Simulation summary

| Compound | Space group | Case | Theory | Remark | Result |
|---|---|---|---|---|---|
| Dy₅S₇ | C2/m | - | r2SCAN | - | width of the hyperbolic region 0.61 eV; average interband ε₂ between 800 and 2500 nm 3.3 |
| Ag2Pb2NpO6 | C2/m | - | r2SCAN | - | electron effective mass along b 5.0 m0; [101̄]-direction electron mass 5.0 m0; electron effective mass at 3° from [101] 6.5 m0 |
| RhGaGe | F-43m | - | r2SCAN | - | real part of the dielectric function at 633 nm -4.6; imaginary relative permittivity (2nk) at 633 nm 8.7 |
| Ga₂B₂P₃Sb | R3m | +4.5% biaxial strain in the (0001) plane | HSE06 | - | calculated minimum direct band gap 0.827 eV; reciprocal of the direction-averaged inverse hole effective mass 0.223 m0; total energy per atom referenced to zero strain 48.48 meV atom⁻¹; mean biaxial stress (tension positive) 9.079 GPa |
| Fm-3m Co2MnSn(100) on Fm-3m SrS(100) | - | - | r2SCAN+rVV10 | - | d_min (film–substrate) 2.46 Å; interface dipole Δ 1.92 eV |
| Sr3La | P63/mmc | - | r2SCAN | - | number of 5d electrons per lanthanum atom in filled states 2.7; normalized first moment of the occupied La 5d projected density of states about E_F -0.61 eV; number of 4f electrons per lanthanum atom in filled states 0.1; normalized first moment of the occupied La 4f projected density of states about E_F -0.59 eV |
| CsCaBiI6 | P312 | - | r2SCAN+rVV10 | - | normalized first moment of the occupied I 5p projected density of states about the VBM -0.97 eV |
| Sr2LaBiO6 | R-3 | electrons | HSE06 + SOC | - | thermoelectric power (TEP) at 900 K with doping of 1e+18 per cubic centimetre -688 uV/K; thermoelectric power (TEP) at 900 K with doping of 1e+19 per cubic centimetre -490 uV/K; thermoelectric power (TEP) at 900 K with doping of 1e+20 per cubic centimetre -295 uV/K; thermoelectric power (TEP) at 900 K with doping of 1e+21 per cubic centimetre -124 uV/K |
| Sc₂CrB₆ | Pbam | - | r2SCAN | - | principal component of the electric field gradient at the chromium site -2.91 ×10²¹ V/m²; η of the EFG at Cr 0.64; absolute value of eQV_zz/h at the chromium nucleus 10.5 MHz; highest-frequency Cr NQR line 5.62 MHz |
| lithium niobite (LiNbO₂) | - | point defect Sb_{Li}, 1 in 8 | r2SCAN | - | M_tot per cell 2 Bohr magnetons; maximum spin magnetic moment on a single atom 0.530 Bohr magnetons |
| Mg₂C | Fm3̄m | point defect Sc_{Mg}, in the growth that favours it most | r2SCAN with HSE06 band edges | - | defect formation energy E^f for a mid-gap Fermi level -0.14 eV |
| AgGaS₂(110) with a hexagonal C(0001) overlayer | - | - | r2SCAN+rVV10 with HSE06 band edges | this method failed a lab check: a barrier's change between two metals on one substrate | Schottky barrier Φ_n 0.15 eV; Schottky barrier Φ_p 2.12 eV |